Simulation summary

CaRuAsF (P4/nmm); r2SCAN; energy above hull: 0.0 meV/atom; cohesive energy: 5.10 eV/atom; states at Fermi level: 0.22 per eV per atom; unenhanced Sommerfeld coefficient: 2.12 mJ/(mol K²); density: 5.88 g/cm³
Sc3AgO (Pm-3m); r2SCAN; energy above hull: 38 meV/atom; cohesive energy: 5.00 eV/atom; states at Fermi level: 0.75 per eV per atom; unenhanced Sommerfeld coefficient: 8.85 mJ/(mol K²); density: 5.08 g/cm³
TaCoAu (I4mm); r2SCAN; energy above hull: 43 meV/atom; cohesive energy: 5.46 eV/atom; states at Fermi level: 0.19 per eV per atom; unenhanced Sommerfeld coefficient: 1.32 mJ/(mol K²); density: 15.93 g/cm³; formation energy with spin-orbit coupling: -0.123 eV/atom
Mg3Ir (P63cm); r2SCAN; energy above hull: 0.0 meV/atom; cohesive energy: 3.41 eV/atom; states at Fermi level: 0.34 per eV per atom; unenhanced Sommerfeld coefficient: 3.24 mJ/(mol K²); density: 6.02 g/cm³; formation energy with spin-orbit coupling: -0.334 eV/atom
Y5Ir2Pb (I4/mcm); r2SCAN; energy above hull: 23 meV/atom; cohesive energy: 5.49 eV/atom; states at Fermi level: 0.91 per eV per atom; unenhanced Sommerfeld coefficient: 17.20 mJ/(mol K²); density: 8.31 g/cm³; formation energy with spin-orbit coupling: -0.785 eV/atom
Ca5YAg6 (Cmmm); r2SCAN; energy above hull: 27 meV/atom; cohesive energy: 2.93 eV/atom; states at Fermi level: 0.74 per eV per atom; unenhanced Sommerfeld coefficient: 21.1 mJ/(mol K²); density: 5.24 g/cm³
BaSrCa2Pd (P4/mmm); r2SCAN; energy above hull: 42 meV/atom; cohesive energy: 2.71 eV/atom; states at Fermi level: 0.69 per eV per atom; unenhanced Sommerfeld coefficient: 8.15 mJ/(mol K²); density: 3.29 g/cm³
Fe2Al (I4/mmm); r2SCAN; energy above hull: 27 meV/atom; cohesive energy: 4.51 eV/atom; states at Fermi level: 0.41 per eV per atom; unenhanced Sommerfeld coefficient: 2.88 mJ/(mol K²); density: 6.19 g/cm³
LaAu2Sn3 (C2/m); r2SCAN; energy above hull: 61 meV/atom; cohesive energy: 3.92 eV/atom; states at Fermi level: 0.30 per eV per atom; unenhanced Sommerfeld coefficient: 4.26 mJ/(mol K²); density: 9.73 g/cm³; formation energy with spin-orbit coupling: -0.510 eV/atom
Ba2InGa3Ge4 (P-4m2); r2SCAN; energy above hull: 89 meV/atom; cohesive energy: 3.44 eV/atom; states at Fermi level: 0.33 per eV per atom; unenhanced Sommerfeld coefficient: 7.7 mJ/(mol K²); density: 6.14 g/cm³
TiCo6P4 (P-6m2); r2SCAN; energy above hull: 32 meV/atom; cohesive energy: 4.86 eV/atom; states at Fermi level: 0.32 per eV per atom; unenhanced Sommerfeld coefficient: 8.4 mJ/(mol K²); density: 7.16 g/cm³
Sr2Ga3Al (P-6m2); r2SCAN; energy above hull: 3 meV/atom; cohesive energy: 3.14 eV/atom; states at Fermi level: 0.41 per eV per atom; unenhanced Sommerfeld coefficient: 5.88 mJ/(mol K²); density: 4.34 g/cm³
Hf2VSi2 (P4/mbm); r2SCAN; energy above hull: 37 meV/atom; cohesive energy: 6.12 eV/atom; states at Fermi level: 0.44 per eV per atom; unenhanced Sommerfeld coefficient: 5.15 mJ/(mol K²); density: 9.36 g/cm³; formation energy with spin-orbit coupling: -0.779 eV/atom
Ba8As2P3 (Cmmm); r2SCAN+rVV10; energy above hull: 45 meV/atom; cohesive energy: 3.87 eV/atom; states at Fermi level: 0.19 per eV per atom; unenhanced Sommerfeld coefficient: 5.9 mJ/(mol K²); density: 4.65 g/cm³
V4CrIr5 (P4/mmm); r2SCAN; energy above hull: 43 meV/atom; cohesive energy: 6.27 eV/atom; states at Fermi level: 0.97 per eV per atom; unenhanced Sommerfeld coefficient: 23.0 mJ/(mol K²); density: 14.79 g/cm³; formation energy with spin-orbit coupling: -0.493 eV/atom
ZrTiPt6 (P63/mmc); r2SCAN; energy above hull: 17 meV/atom; cohesive energy: 6.56 eV/atom; states at Fermi level: 0.13 per eV per atom; unenhanced Sommerfeld coefficient: 2.56 mJ/(mol K²); density: 17.31 g/cm³; formation energy with spin-orbit coupling: -0.975 eV/atom
Cs6PaO6 (R-3); r2SCAN+rVV10; energy above hull: 0.0 meV/atom; cohesive energy: 4.30 eV/atom; states at Fermi level: 0.54 per eV per atom; unenhanced Sommerfeld coefficient: 16.5 mJ/(mol K²); density: 5.84 g/cm³; formation energy with spin-orbit coupling: -2.130 eV/atom
LaCoPdGe2 (I-4m2); r2SCAN; energy above hull: 0.0 meV/atom; cohesive energy: 4.82 eV/atom; states at Fermi level: 0.39 per eV per atom; unenhanced Sommerfeld coefficient: 4.60 mJ/(mol K²); density: 8.01 g/cm³
Ti3Mo3B4 (Amm2); r2SCAN; energy above hull: 17 meV/atom; cohesive energy: 6.28 eV/atom; states at Fermi level: 0.35 per eV per atom; unenhanced Sommerfeld coefficient: 8.1 mJ/(mol K²); density: 6.98 g/cm³
LiAcNp2N4 (Cmcm); r2SCAN; energy above hull: 0.0 meV/atom; cohesive energy: 5.56 eV/atom; states at Fermi level: 0.10 per eV per atom; unenhanced Sommerfeld coefficient: 1.84 mJ/(mol K²); density: 10.64 g/cm³; formation energy with spin-orbit coupling: -1.451 eV/atom
Li6Bi2O7 (P21/c); r2SCAN; energy above hull: 44 meV/atom; cohesive energy: 3.95 eV/atom; states at Fermi level: 0.02 per eV per atom; unenhanced Sommerfeld coefficient: 0.8 mJ/(mol K²); density: 5.46 g/cm³; formation energy with spin-orbit coupling: -1.622 eV/atom
Pr3Co3Ga (Cmcm); r2SCAN; energy above hull: 79 meV/atom; states at Fermi level: 0.66 per eV per atom; unenhanced Sommerfeld coefficient: 10.99 mJ/(mol K²); density: 7.44 g/cm³; net moment without 4f moments: 0.00 μB per formula unit
MgAgAu (Cmcm); r2SCAN; energy above hull: 35 meV/atom; cohesive energy: 3.04 eV/atom; states at Fermi level: 0.24 per eV per atom; unenhanced Sommerfeld coefficient: 1.71 mJ/(mol K²); density: 10.51 g/cm³; formation energy with spin-orbit coupling: -0.381 eV/atom
LaPt2In2 (I4/mmm); r2SCAN; energy above hull: 25 meV/atom; cohesive energy: 4.93 eV/atom; states at Fermi level: 0.64 per eV per atom; unenhanced Sommerfeld coefficient: 7.60 mJ/(mol K²); density: 11.13 g/cm³; formation energy with spin-orbit coupling: -0.895 eV/atom
Ti4GaSi (P4/mcc); r2SCAN; energy above hull: 49 meV/atom; cohesive energy: 4.91 eV/atom; states at Fermi level: 0.72 per eV per atom; unenhanced Sommerfeld coefficient: 10.20 mJ/(mol K²); density: 5.03 g/cm³
LaIn2 (P6/mmm); r2SCAN; energy above hull: 16 meV/atom; cohesive energy: 3.56 eV/atom; states at Fermi level: 0.54 per eV per atom; unenhanced Sommerfeld coefficient: 3.81 mJ/(mol K²); density: 7.21 g/cm³
ZrNb4Ir5 (P4/mmm); r2SCAN; energy above hull: 56 meV/atom; cohesive energy: 7.31 eV/atom; states at Fermi level: 0.81 per eV per atom; unenhanced Sommerfeld coefficient: 19.0 mJ/(mol K²); density: 14.62 g/cm³; formation energy with spin-orbit coupling: -0.607 eV/atom
TiGe2 (P6222); r2SCAN; energy above hull: 62 meV/atom; cohesive energy: 4.53 eV/atom; states at Fermi level: 0.42 per eV per atom; unenhanced Sommerfeld coefficient: 3.00 mJ/(mol K²); density: 6.77 g/cm³; vs observed: TiGe2 (TiSi2 type, Fddd): density 6.69 g/cm³ (X-ray)
ScAu2Si (Cmcm); r2SCAN; energy above hull: 56 meV/atom; cohesive energy: 4.48 eV/atom; states at Fermi level: 0.35 per eV per atom; unenhanced Sommerfeld coefficient: 3.32 mJ/(mol K²); density: 11.07 g/cm³; formation energy with spin-orbit coupling: -0.629 eV/atom
Rh3Te4 (Fd-3m); r2SCAN; energy above hull: 18 meV/atom; cohesive energy: 4.04 eV/atom; states at Fermi level: 0.62 per eV per atom; unenhanced Sommerfeld coefficient: 10.29 mJ/(mol K²); density: 8.22 g/cm³; formation energy with spin-orbit coupling: -0.400 eV/atom
YTi2Ga4 (I4/mmm); r2SCAN; energy above hull: 24 meV/atom; cohesive energy: 4.16 eV/atom; states at Fermi level: 0.51 per eV per atom; unenhanced Sommerfeld coefficient: 8.47 mJ/(mol K²); density: 6.22 g/cm³
La2CuAu4Al3 (P-4m2); r2SCAN; energy above hull: 41 meV/atom; cohesive energy: 4.34 eV/atom; states at Fermi level: 0.48 per eV per atom; unenhanced Sommerfeld coefficient: 11.2 mJ/(mol K²); density: 9.76 g/cm³; formation energy with spin-orbit coupling: -0.746 eV/atom